r2SCAN shifted to the HSE06 gap run on BeLa3S7Ti [P63] finished: refractive index in the long-wavelength limit = 2.66, electronic dielectric constant = 7.08, 589 nm refractive index = 2.23, long-wavelength birefringence = 0.489, birefringence value (Δn) at λ = 589 nm = 1.367, direct absorption onset at α = 1 μm⁻¹ = 1.65 eV
r2SCAN shifted to the HSE06 gap run on GeNbO6Sc [P42nm] finished: refractive index in the long-wavelength limit = 2.13, electronic dielectric constant = 4.54, 589 nm refractive index = 2.19, long-wavelength birefringence = 0.107, birefringence value (Δn) at λ = 589 nm = 0.111, Abbe value = 28